Calculated properties

| Crystal | Symmetry | Theory | Energy above hull [meV/atom] | Cohesive energy [eV/atom] | States at Fermi level [per eV per atom] | Unenhanced Sommerfeld coefficient [mJ/(mol K²)] | Density [g/cm³] | Formation energy with spin-orbit coupling [eV/atom] |
|---|---|---|---|---|---|---|---|---|
| Sn2Sc2La2O | I4/mmm | DFT-r2SCAN | 0.0 | 5.20 | 0.33 | 5.39 | 6.03 | -1.588 |
| SnPd3Ti | Cmcm | DFT-r2SCAN | 0.0 | 4.68 | 0.40 | 4.65 | 10.04 | -0.626 |